| crystal | space group | functional | static index of refraction (electronic only) | optical dielectric constant | refractive index at 589 nm | double refraction at long wavelengths | birefringence at 589 nm | direct absorption edge (α = 1 μm⁻¹) [eV] |
|---|---|---|---|---|---|---|---|---|
| monoclinic Li2AgCaF8 | C2/m | r2SCAN shifted to the HSE06 gap | 1.80 | 3.23 | 2.02 | 0.098 | 0.223 | 2.28 |